Calculated properties

SnS$_{4}$ (P$\bar{1}$) by r²SCAN+rVV10 => unit cell volume (40 atoms) 990.8 Å³
Y(SeO$_{3}$)F (P2$_{1}$/m) by r2SCAN => unit cell volume (Z = 2) 200.9 Å³
ZrTe$_{2}$ (Pa$\bar{3}$) by rev-vdW-DF2 => unit cell volume (Z = 4) 361.2 Å³
rock-salt NdSb by r²SCAN+rVV10 => unit cell volume 258.5 Å³, number of formula units Z 4
YBiCu2Te4 (yttrium bismuth copper telluride) (P2/m, monoclinic) by N12 => unit cell volume 220.2 Å³, number of atoms in the cell 8
Ti2Ni2GaBi (I-42d) by r2SCAN => unit cell volume 400.8 Å³, number of formula units Z 4, volume per atom 16.70 Å³
LaCu2InO4 (P-3m1) by r2SCAN => unit cell volume (Z = 1) 128.2 Å³
TiVC (Cmmm) by PET-MAD-S 1.6 (machine-learned potential) => unit cell volume 144.7 Å³, number of formula units Z 4, volume per atom 12.06 Å³
Nb$_{6}$Cr (C2/m) by GFN1-xTB (tight binding) => unit cell volume (Z = 2) 244.5 Å³
Na2SeO3 (P321) by PET-OMat-S (machine-learned potential) => unit cell volume (12 atoms) 179.8 Å³, volume per atom 14.99 Å³
Ca3Co3Fe2O12 (I41/acd) by r²SCAN+U => unit cell volume 1819 Å³, number of atoms in the cell 160
Cs$_{3}$InTa$_{2}$F$_{14}$ (P2$_{1}$/m) by r2SCAN => unit cell volume 798.8 Å³, number of atoms in the cell 40, volume per atom 19.97 Å³
HgZn$_{4}$Se$_{2}$Te$_{3}$ (R3m) by r2SCAN => unit cell volume (hexagonal axes) 824.9 Å³, number of atoms in the cell 30, volume per atom 27.50 Å³
Sn$_{3}$Si$_{2}$GeO$_{12}$ (P2) by r2SCAN => unit cell volume 252.8 Å³, number of formula units Z 1
W$_{2}$STe$_{3}$ (P3m1) by rev-vdW-DF2 => unit cell volume 140.0 Å³, number of formula units Z 1, volume per atom 23.33 Å³
MoSiC$_{2}$ (R3m) by PET-OMAD-S (machine-learned potential) => unit cell volume (hexagonal axes, 12 atoms) 137.1 Å³